DFT results

With r2SCAN+SOC, we obtain for Cd substituting for Al in ZrCu4Al (F-43m) (25% Cd) a density of states within about 0.4 eV of the Fermi level of 0.441 states/eV per atom.
With HSE06, we obtain for Zr2Si (I4/mcm) a density of states within about 0.4 eV of the Fermi level of 0.381 states/eV per atom.
Calculations on scandium titanium boride (ScTiB4) (P6/mmm) (1 + 1 superlattice) with PBEsol yield a density of states within about 0.4 eV of the Fermi level of 0.246 states/eV per atom, a shear modulus (Hill average) of 239.8 GPa, a Young's modulus (Hill average) of 533.9 GPa, an elastic constant C11 of 602.5 GPa, an elastic constant C12 of 54.19 GPa and an elastic constant C13 of 87.79 GPa.
Calculations on barium calcium molybdenum oxide (BaCaMo4O8) (Amm2) (+2.4% uniaxial strain along [001]) with r²SCAN yield a density of states within about 0.4 eV of the Fermi level of 0.303 states/eV per atom.
With GFN1-xTB (tight binding), we obtain for ZrTi2SnS8 (P2/m) (-0.75% biaxial strain in the (001) plane) (remark: doubtful: it relaxed to a cell whose proportions differ from the given one's by over 8%) a density of states within about 0.4 eV of the Fermi level of 0.862 states/eV per atom, an energy relative to the unstrained cell of 0.726 meV/atom and a mean in-plane stress, positive in tension of -0.964 GPa.
Calculations on magnesium indium oxide (MgIn5O8) (F-43m) with LAK yield a density of states within about 0.4 eV of the Fermi level of 0.078 states/eV per atom.
Calculations on hafnium titanium germanide (Hf3Ti2Ge3) (P6_3/mcm) with LAK yield a density of states within about 0.4 eV of the Fermi level of 0.500 states/eV per atom.
With r2SCAN+SOC, we obtain for titanium tantalum aluminum carbide (Ti2Ta2AlC3) (P3m1) a density of states within about 0.4 eV of the Fermi level of 0.272 states/eV per atom.
Calculations on the point defect Se_Te (site 2 of 2) in La8Ge3AsTe4 (R-3m) (1 in 8) with PBEsol yield a density of states within about 0.4 eV of the Fermi level of 0.295 states/eV per atom.
With HSE06, we obtain for Ti2Ta2Ru2Co3Ni3 (R3m) a density of states within about 0.4 eV of the Fermi level of 0.802 states/eV per atom.
Calculations on O substituting for N (site 4 of 4) in TaNb6C3N4 (Cm) (1 in 12) with r²SCAN yield a density of states within about 0.4 eV of the Fermi level of 0.436 states/eV per atom.
With rVV10, we obtain for the point defect V_Te (q = 0) (site 1 of 4) in titanium tungsten molybdenum telluride (Ti2WMoTe8) (P-6m2) (48-atom cell) a density of states within about 0.4 eV of the Fermi level of 0.383 states/eV per atom.